{"formula": "gamma-Sr2GeSe4", "xc": "r²SCAN+rVV10 and r²SCAN", "electron Fröhlich parameter αe": 1.64, "electron polaron stabilization energy [meV]": 33, "polaronic electron mass [m_0]": 0.60, "average longitudinal optical (LO) phonon energy [meV]": 20}
{"formula": "AmCuOSe", "sg": "P4/nmm", "xc": "r2SCAN meta-GGA", "modulus of the Am atomic spin moment with SO coupling [μ_B]": 5.27, "total ms (with SOC) [μB per formula unit]": 5.84}
{"formula": "Zn5CuZr", "sg": "P4/mmm", "xc": "r2SCAN meta-GGA", "bulk modulus B0 [GPa]": 104}
{"formula": "Cr2InS4", "sg": "Fd-3m", "xc": "r2SCAN meta-GGA", "5s-projected electron count per In site in the occupied bands": 1.1, "indium 5s band centre (filled states only, Fermi level at zero) [eV]": -7.50, "5p-projected electron count per In site in the occupied bands": 1.5, "3d-projected electron count per Cr site in the occupied bands": 4.7, "chromium 3d band centre (filled states only, Fermi level at zero) [eV]": -3.21, "3p-projected electron count per S site in the occupied bands": 4.7}